r2SCAN+rVV10 run on Nb3Te4(10-10) [P63/m]/Cu2O(110) [Pn-3m] finished: shortest interatomic distance across the interface = 2.04 angstrom
r2SCAN+rVV10 run on NbN(10-10) [P-6m2]/Mg2PN3(100) [Cmc21] finished: shortest interatomic distance across the interface = 2.30 angstrom, dipole-induced potential shift at the interface = 1.81 eV
r2SCAN+rVV10 run on YPt3(110) [Pm-3m]/ThS2(011) [Pnma] finished: shortest interatomic distance across the interface = 2.26 angstrom, dipole-induced potential shift at the interface = 0.27 eV
r2SCAN+rVV10 run on P63/mmc Ti2AlC(0001) on F-43m BN(111)B, fit 3 finished: shortest interatomic distance across the interface = 2.07 angstrom, dipole-induced potential shift at the interface = -0.590 eV